Computed values

| formula | space group | system | method | remark | result | measured |
|---|---|---|---|---|---|---|
| Bi4ZnO9 | #13 | - | r²SCAN | - | EFG Vzz (Zn) -5.48 ×10²¹ V/m²; electric field gradient asymmetry η at the zinc nucleus 0.21; magnitude of e²qQ/h at the Zn site 16.2 MHz; maximum zinc nuclear quadrupole resonance (NQR) frequency 4.81 MHz | - |
| Sr2AlVO6 | #225 | - | GGA-PBEsol | - | lowest zone-center optical phonon frequency (negative if imaginary) 110.0 cm^-1; average electronic part of the relative permittivity 6.312; polarization-averaged long-wavelength refractive index 2.512; Δn (ne − no) 0.000 | - |
| Ca2YPd2 | P4/mbm | - | r²SCAN | - | small-sphere absorption in water over the 400–700 nm range 25 μm²/μm³; small-sphere absorption in water over the 700–1350 nm range 6.4 μm²/μm³ | - |
| Na2Er2B2TeO10 | #14 | - | r²SCAN | without LO-TO splitting | highest Γ-point phonon frequency 1380 cm^-1 | - |
| MgIr2 on GaN(10-10) | - | - | r²SCAN | - | interfacial energy γ 1.66 J/m^2 | - |
| TlAsO2 | #9 | - | r2SCAN+rVV10 | - | electron band mass 0.52 m_e | - |
| Ti5FeSb2 | I4/mcm | - | r²SCAN | - | heat of formation -0.44 eV atom⁻¹ | - |
| brannerite-type MgV2O6 | - | vacancy on the oxygen sublattice (v_O), lattice site 4i, frac. coords [0.35, 0, 0.89] | r2SCAN with HSE06 band edges | further charges may be stable | PL FWHM (300 K, hole capture, initial charge +1) 0.57 eV | - |
| CePdGa | #62 | - | r²SCAN | - | total magnetic moment per atom 0.36 μB/atom | - |
| YPt2Al | #166 | - | PET-MAD-S 1.6 (machine-learned potential) | - | G_VRH 46.98 GPa; Hill-averaged Young's modulus 124.1 GPa; C11 219.7 GPa; C12 104.0 GPa; C13 75.70 GPa; C33 135.3 GPa | - |
| MgPd14Bi | #123 | - | r²SCAN | - | CIELAB lightness 84; CIELAB a* 1; CIELAB b* 3; chroma C* 4 | - |
| C4H10O | #1 | at a pressure of 3 GPa | SCC-DFTB+LJ (tight binding) | - | calculated band-gap energy 11.05 eV | - |
| Li4PtSiO6 | #5 | - | r²SCAN | - | heat of formation -2.08 eV atom⁻¹ | - |
| Na2AuCoO4(010) surface | #38 | film 7.2 angstroms in thickness | r²SCAN | not the ground state | γ_surf 0.29 J/m^2 | - |
| antiperovskite Mn4N | #221 | - | r²SCAN | - | total magnetic moment per atom 1.16 μB/atom | saturation moment per atom = 0.24 μB |
| Li8Nb2O9 | #2 | interstitial niobium (Nb_i) | HSE | - | (2+/1+) defect level above the top of the valence band 3.95 eV; (2+/1+) defect level below the bottom of the conduction band 0.99 eV; (1+/0) defect level above the top of the valence band 4.27 eV; (1+/0) defect level below the bottom of the conduction band 0.66 eV | - |